| Crystal | Space group | Method | Field gradient Vzz (Sc) [×10²¹ V/m²] | Field gradient's asymmetry (Sc) | Quadrupole coupling size (Sc) [MHz] | Highest NQR line (Sc) [MHz] | Field gradient Vzz (Ru) [×10²¹ V/m²] | Field gradient's asymmetry (Ru) |
|---|---|---|---|---|---|---|---|---|
| Sc3RuAl3Si2 | P-62m | DFT-r2SCAN | -1.76 | 0.87 | 9.37 | 1.84 | 1.65 | 0.00 |